First-principles data

SnScSr (space group P4/nmm) by r²SCAN → net magnetic moment μ 0.33 Bohr magnetons per atom
HfTiRu2H6 (space group Amm2) by r²SCAN → net magnetic moment μ 0.00 Bohr magnetons per atom
RuSc3Na4O8 (space group R-3m) by r²SCAN → net magnetic moment μ 0.00 Bohr magnetons per atom
W4MnSi2 (space group C2) by r²SCAN → net magnetic moment μ 0.00 Bohr magnetons per atom
Hf4SrN6 (space group Cmcm) by r2SCANh → net magnetic moment μ 0.00 Bohr magnetons per atom
MnRbKF5 (space group Pmmm) by GGA-PBEsol → net magnetic moment μ 0.50 Bohr magnetons per atom
Zn2Cu3O5 (space group P2) by r²SCAN → net magnetic moment μ 0.03 Bohr magnetons per atom
molybdenum(IV) fluoride (MoF4) (space group Fdd2) by r2SCAN+U+rVV10 → net magnetic moment μ 0.00 Bohr magnetons per atom
bismuth diselenide (BiSe2) (space group C2/m) by rev-vdW-DF2 → net magnetic moment μ 0.00 Bohr magnetons per atom
V3Ni2Ca3O12 (space group I-42d) by r2SCAN+U → net magnetic moment μ 0.15 Bohr magnetons per atom
Li3LaSb2 (space group P-3m1) by r²SCAN → net magnetic moment μ 0.00 Bohr magnetons per atom
PuU3Rb2O12 (space group R-3m) by r2SCAN+U → net magnetic moment μ 0.22 Bohr magnetons per atom
Cu3SF (space group Pnma) by r2SCAN+rVV10 → net magnetic moment μ 0.00 Bohr magnetons per atom
Rh3Fe2NaO8 (space group P4332) by r2SCAN+U → net magnetic moment μ 0.00 Bohr magnetons per atom
brannerite-type Ti2UO6 by r2SCAN+U → net magnetic moment μ 0.22 Bohr magnetons per atom
Ti3Co5Al2 (space group P4/mmm), (110) surface, 8.2 Å film by r²SCAN (remark: doubtful) → net magnetic moment μ 0.21 Bohr magnetons per atom